First-principles data

## trigonal Hf₄ZrAl₃C₇ [P3m1], spin-orbit: if heavy
the Boltzmann equation for a metal (on r2SCAN's electron-phonon coupling, with PBEsol's spin-orbit correction) results
phonon-limited resistivity at 300 K in r2SCAN, with any correction for spin-orbit coupling: 26.29 μΩ cm
phonon-limited resistivity at 300 K along the best direction: 17.82 μΩ cm
ratio of the highest to the lowest resistivity by direction: 30.08
mean free path of electrons at 300 K in r2SCAN, with any correction for spin-orbit coupling: 17.9 nm
Drude lifetime of the electrons at 300 K in r2SCAN, with any correction for spin-orbit coupling: 21.6 fs
resistivity at 300 K of a square wire 8 nm wide in r2SCAN, with any correction for spin-orbit coupling: 42.7 μΩ cm

## tetragonal TiSiSe [P4/nmm], spin-orbit: if heavy
phonons alone in r2SCAN, at 300 K results
phonon-limited resistivity at 300 K in r2SCAN, with any correction for spin-orbit coupling: 20.43 μΩ cm
mean free path of electrons at 300 K in r2SCAN, with any correction for spin-orbit coupling: 17.7 nm